{"formula": "orthorhombic KTl(CN)4", "sg": "Cmmm", "xc": "HSE06", "calculated band gap [eV]": 5.63}